DFT results

Formula & Symmetry & lab value & Method & Remark & Result \\
\hline
rhombohedral Cd4 S1 Te3 & R3m, #160 & - & r²SCAN & - & density 5.51 g/cm³; energy above competing phases 38 meV/atom; cohesive energy 2.34 eV/atom \\
LaS2 & Pma2 & LaS2 (cubic): density 4.9 g/cm³ (theoretical density) & r²SCAN & - & density 4.870 g/cm³; mean distance to the nearest neighbour 2.759 Å; lattice constant a 8.103 Å; lattice constant b 4.115 Å; lattice constant c 8.304 Å; mean distance from the S site to its first shell of neighbours 2.837 Å \\
triclinic B4 Mo3 V1 & P$\bar{1}$, #2 & - & r²SCAN & - & density 7.910 g/cm³; mean distance to the nearest neighbour 2.046 Å; lattice constant a 5.416 Å; lattice constant b 5.418 Å; lattice constant c 5.867 Å \\
monoclinic Ga2 Se5 & C2/m, #12 & - & r²SCAN+rVV10 & - & density 5.10 g/cm³; energy above competing phases 33 meV/atom; cohesive energy 3.26 eV/atom \\
a-Ge$_{50}$S$_{35}$Te$_{15}$ & - & - & r²SCAN+rVV10 & a learned potential made the glass & density 4.33 g/cm³ \\
a-Si$_{0.36}$Mg$_{0.34}$Y$_{0.22}$Ti$_{0.08}$O$_{0.93}$N$_{0.42}$ & - & - & a learned potential & - & density 3.552 g/cm³; number density 80.295 atoms/nm³; mean coordination of the cations 4.918 \\
rhombohedral Al4 Ir2 Mn1 & R$\bar{3}$m, #166 & - & r²SCAN & - & density 8.71 g/cm³; energy above competing phases -63 meV/atom; cohesive energy 5.40 eV/atom; states at Fermi level 0.26 per eV per atom \\
W$_{57}$Ti$_{35}$Zn$_{8}$ metallic glass & - & - & r²SCAN & a learned potential made the glass & density 12.834 g/cm³; mean coordination 12.652; mean bond length 2.879 Å; formation energy 0.227 eV/atom \\